formula & space group & theory & result \\
\hline
NiPSe3 & R-3, no. 148 & r²SCAN+rVV10 shifted to the HSE06 gap & long-wavelength index of refraction 2.96; ε∞ 8.74; RI at 589 nm 3.41; long-wavelength Δn 0.664; refractive-index anisotropy at 589 nm 1.021; threshold energy for direct absorption of 1 per micrometer 2.50 eV \\
Cu2FeInTe4 & I-4 & r²SCAN+rVV10 shifted to the HSE06 gap & long-wavelength index of refraction 4.00; ε∞ 16.0; RI at 589 nm 2.19; long-wavelength Δn 0.137; refractive-index anisotropy at 589 nm 0.088; threshold energy for direct absorption of 1 per micrometer 0.89 eV \\
CsTl2NbS4 & I-42m, no. 121 & r²SCAN+rVV10 shifted to the HSE06 gap & long-wavelength index of refraction 2.41; ε∞ 5.80; RI at 589 nm 2.59; long-wavelength Δn 0.217; refractive-index anisotropy at 589 nm 0.280; Abbe number 9.8 \\
Sr2H3I & P-3m1, no. 164 & r²SCAN shifted to the HSE06 gap & long-wavelength index of refraction 2.03; ε∞ 4.12; RI at 589 nm 2.11; long-wavelength Δn 0.019; refractive-index anisotropy at 589 nm 0.036; Abbe number 17 \\